Computed values

Formula  Space group  Functional  Field gradient Vzz (S) [×10²¹ V/m²]  Field gradient's asymmetry (S)  Quadrupole coupling size (S) [MHz]  Highest NQR line (S) [MHz]  Field gradient Vzz (Br) [×10²¹ V/m²]  Field gradient's asymmetry (Br)
C₅H₃AgBrNO₃S  C2/c, no. 15  r2SCAN+rVV10  -0.70  0.04  1.18  0.591  76.3  0.14